Computed values

[r2SCAN+D4] GeNb2Te4 (P21/c), (001) surface: surface ionization energy = 4.58 eV
[r2SCAN+rVV10] L-antimony(III) oxyfluoride, (102) facet, outermost layer Sb, subsurface F, O (out of OF), half a layer of Sb and OF, from the bulk band edges: surface ionization energy = 5.35 eV